Computed values

| formula | symmetry | functional | absorption threshold for vertical transitions at α = 1 μm⁻¹ [eV] | calculated absorption onset relative to the band gap [eV] | absorption threshold for vertical transitions at α = 10 μm⁻¹ [eV] | absorption coefficient at 589 nm from direct transitions [per μm] | ideal solar cell efficiency η (thickness L = 0.5 μm, direct absorption) [%] |
|---|---|---|---|---|---|---|---|
| alpha-Ga4GeO8 | - | r2SCAN shifted to the HSE06 gap | 4.83 | 0.58 | 5.53 | 0.00 | 0.0 |
| C30H28Co2N6O10 | P-1 | r2SCAN+rVV10 shifted to the HSE06 gap | 3.68 | 0.02 | 5.45 | 0.00 | 0.2 |